r2SCAN+rVV10 run on trigonal Ba2H2O [P-3m1] finished: net moment = 0.00 μB/formula unit
r2SCAN+U run on monoclinic Mn19MgO20 [C2/m] (remark: the magnetic order is undecided) finished: total magnetization per formula unit = 15.00 μB